Compound & Space group & Method & Result \\
\hline
Ti3S3Se2Te & R3, No. 146 & r2SCAN+D3(BJ) & cell volume (hexagonal axes, Z = 3) 579.9 Å³; volume per atom 21.48 Å³ \\
Mg6TeSe5 & C2/m, No. 12 & HSE06 & conventional cell volume (Z = 2) 512.6 Å³; volume per atom 21.36 Å³ \\